Computed values

[r2SCAN] cubic Zr₂MoPd (No. 225), partner: sapphire(0001), face: (0 0 1): work of adhesion on sapphire(0001) (r2SCAN) = 1.71 J/m^2